Task: estimate the r2SCAN meta-GGA result for ZnCdGe2As4 (space group I-4).
Answer: total magnetic moment per formula unit 0.00 μB

Task: estimate the r2SCAN meta-GGA result for Zn5Ir3 (space group Cmmm).
Answer: total magnetic moment per formula unit 0.00 μB

Q: What does r2SCAN meta-GGA give for NiPt2Fe (space group P4/mmm)?
A: The total magnetic moment per formula unit is 5.16 μB.

Q: What does DFT (PBEsol) give for MgNd2CoCd (space group P4/mmm) (remark: another spin order may be lower)?
A: The total magnetic moment per formula unit is 6.96 μB.

Task: estimate the r2SCAN meta-GGA result for Sn2FeFrO6 (space group P-1).
Answer: total magnetic moment per formula unit 0.00 μB

Q: What does rVV10 give for Mo3ReS7Se (space group P3m1) (remark: another spin order may be lower)?
A: The total magnetic moment per formula unit is 0.57 μB.

Task: estimate the r2SCAN meta-GGA result for HoCs3O3 (space group C2/m) (remark: 4f moments left out).
Answer: total magnetic moment per formula unit 0.00 μB

Q: What does r²SCAN+rVV10 give for GeSb2Se4 (space group R3m)?
A: The total magnetic moment per formula unit is 0.00 μB.

Task: estimate the r2SCAN meta-GGA result for Zr3N2 (space group R-3m).
Answer: total magnetic moment per formula unit 0.00 μB

Q: What does r²SCAN+rVV10 give for GeS3 (space group P21/m)?
A: The total magnetic moment per formula unit is 0.00 μB.

Task: estimate the r²SCAN+rVV10 result for HgBa2As2 (space group Pmma).
Answer: total magnetic moment per formula unit 0.00 μB

Task: estimate the r²SCAN+rVV10 result for Tl2PuTe2O8 (space group P-1).
Answer: total magnetic moment per formula unit 0.00 μB

Q: What does r2SCAN meta-GGA give for cobalt(II) telluride (space group P6_3/mmc)?
A: The total magnetic moment per formula unit is 0.00 μB.

Task: estimate the r2SCAN meta-GGA result for NiYC (space group P4_2/mmc).
Answer: total magnetic moment per formula unit 0.00 μB

Task: estimate the r2SCAN meta-GGA result for CaCdBi2 (space group I4/mmm).
Answer: total magnetic moment per formula unit 0.00 μB

Q: What does r²SCAN+rVV10 give for Rb2TeSe3 (space group P2_13)?
A: The total magnetic moment per formula unit is 0.00 μB.